Calculated properties

DyMgAg (No. 189)
functional: r2SCAN
ε$_2$ at 3 eV excluding the intraband (Drude) term: 7.8
ε$_2$ at 5 eV excluding the intraband (Drude) term: 5.9